Ga2Ge3Sc3 in I4cm, #108
functional: DFT-r2SCAN
states at the Fermi level: 0.45 per eV per atom

MgAg3Au2 in Cmmm
functional: DFT-r2SCAN
states at the Fermi level: 0.26 per eV per atom

GeHoPt in Pnma, #62
functional: DFT-r2SCAN
states at the Fermi level: 0.38 per eV per atom

Fe9Mo2Zr in R-3m, #166
functional: DFT-r2SCAN
states at the Fermi level: 0.55 per eV per atom

BiGe3La2Rh4 in P-4m2, #115
functional: DFT-r2SCAN
states at the Fermi level: 0.46 per eV per atom

BiCSc4Si in Cmcm, #63
functional: DFT-r2SCAN
states at the Fermi level: 0.69 per eV per atom

PtTa2V in Ama2, #40
functional: DFT-r2SCAN
states at the Fermi level: 0.82 per eV per atom

As4La2Rh3Zn in P-4m2, #115
functional: DFT-r2SCAN
states at the Fermi level: 0.38 per eV per atom

Pd15Sn4Ti in P4/mmm, #123
functional: DFT-r2SCAN
states at the Fermi level: 0.20 per eV per atom

Ca6GaMg5 in Immm, #71
functional: DFT-r2SCAN
states at the Fermi level: 0.66 per eV per atom

Ca2Pt4Zn3Ga in P-4m2
functional: DFT-r2SCAN
states at the Fermi level: 0.33 per eV per atom

CoPtTiZn in F-43m, #216
functional: DFT-r2SCAN
states at the Fermi level: 0.32 per eV per atom

Ga2PtZn in Cmcm, #63
functional: DFT-r2SCAN
states at the Fermi level: 0.27 per eV per atom

Ag2IrO4 in C2/m, #12
functional: DFT-r2SCAN
states at the Fermi level: 0.44 per eV per atom

Ca2Pt4InSb3 in P-4m2
functional: DFT-r2SCAN
states at the Fermi level: 0.48 per eV per atom

Al11Fe4 in P-1, #2
functional: DFT-r2SCAN
states at the Fermi level: 0.19 per eV per atom

Li8LuO6 in R-3, #148
functional: DFT-r2SCAN
states at the Fermi level: 0.44 per eV per atom

Ba2Se5Te2 in Imma, #74
functional: r2SCAN+rVV10
states at the Fermi level: 0.22 per eV per atom

CaNb4Se8 in C2/m, #12
functional: DFT-r2SCAN
states at the Fermi level: 0.058 per eV per atom

MnSc2Si in Amm2, #38
functional: DFT-r2SCAN
states at the Fermi level: 0.61 per eV per atom

Al8Co3Cu2 in Cmmm, #65
functional: DFT-r2SCAN
states at the Fermi level: 0.32 per eV per atom

Ca3Cu2Ga2 in Pbcm, #57
functional: DFT-r2SCAN
states at the Fermi level: 0.47 per eV per atom

CoYZn in Amm2, #38
functional: DFT-r2SCAN
states at the Fermi level: 0.65 per eV per atom

LaMgGa3 in I-4m2
functional: DFT-r2SCAN
states at the Fermi level: 0.46 per eV per atom

PdTe6V2 in C2/m, #12
functional: r2SCAN+rVV10
states at the Fermi level: 0.27 per eV per atom

AuNb2Ru in P4/mmm, #123
functional: DFT-r2SCAN
states at the Fermi level: 0.69 per eV per atom

Bi2Ge2Sr5 in Cmce, #64
functional: r2SCAN+rVV10
states at the Fermi level: 0.15 per eV per atom

Co9Si4Y in I4/mcm, #140
functional: DFT-r2SCAN
states at the Fermi level: 0.33 per eV per atom

Ba6SbPo2I3 in C2/m
functional: r2SCAN+rVV10
states at the Fermi level: 0.37 per eV per atom

La2Pd2Pt4Si in I4/mmm
functional: DFT-r2SCAN
states at the Fermi level: 0.41 per eV per atom

Cu2In3NiSc2Zr in Amm2, #38
functional: DFT-r2SCAN
states at the Fermi level: 0.49 per eV per atom

Ir4P4Sc3 in Immm, #71
functional: DFT-r2SCAN
states at the Fermi level: 0.32 per eV per atom